hexagonal LaNiGe (#194) was studied in PBEsol+DMFT, where its electronic heat capacity coefficient γ equals 10.260 mJ/(mol K²).
Within r²SCAN, rhombohedral silver zirconium phosphate (AgZr2(PO4)3) (#167) is found to have an isochoric heat capacity (50 K) of 67 J/(mol K), an isochoric heat capacity (100 K) of 140 J/(mol K), an isochoric heat capacity (200 K) of 239 J/(mol K), an isochoric heat capacity (298 K) of 301 J/(mol K), an isochoric heat capacity (600 K) of 391 J/(mol K) and an isochoric heat capacity (1000 K) of 425 J/(mol K).
Zn5Al2S8 (I-4m2) was studied in r²SCAN, where its isochoric heat capacity (50 K) equals 78 J/(mol K), its isochoric heat capacity (100 K) equals 176 J/(mol K), its isochoric heat capacity (200 K) equals 288 J/(mol K), its isochoric heat capacity (298 K) equals 328 J/(mol K), its isochoric heat capacity (600 K) equals 362 J/(mol K) and its isochoric heat capacity (1000 K) equals 369 J/(mol K).
Within PBEsol+DMFT, trigonal HfTiSe₂Te₂ (#156) is found to have an electronic heat capacity coefficient γ of 4.794 mJ/(mol K²).
NbNi2 (I4/mmm) was studied in PBEsol, where its entropy at 298.15 K equals 95.91 J/(mol K).
SrHf4(PO4)6 (R-3) was studied in r²SCAN, where its vibrational entropy (50 K) equals 63 J/(mol K), its vibrational entropy (100 K) equals 186 J/(mol K), its vibrational entropy (200 K) equals 430 J/(mol K), its vibrational entropy (298 K) equals 637 J/(mol K), its vibrational entropy (600 K) equals 1106 J/(mol K) and its vibrational entropy (1000 K) equals 1508 J/(mol K).
Within self-consistent phonons (a learned potential corrected by r2SCAN+rVV10, on DFT's structure as the potential relaxed it when warm), AlSe (R3m) is found to have a vibrational entropy at 600 K by SCPH in a potential corrected to r2SCAN of 92.2 J/(mol K), a vibrational free energy at 600 K by SCPH in a potential corrected to r2SCAN of -125.4 meV per atom and an anharmonicity σ at 600 K by SCPH in a potential corrected to r2SCAN+rVV10 of 0.266.
Within r²SCAN, monoclinic Ba₃Au₃Ga (#12) is found to have an energy above hull of 46 meV/atom, a cohesive energy of 3.47 eV/atom, a states at Fermi level of 0.62 per eV per atom, an unenhanced Sommerfeld coefficient of 10.15 mJ/(mol K²), a density of 8.10 g/cm³ and a formation energy with spin-orbit coupling of -0.720 eV/atom.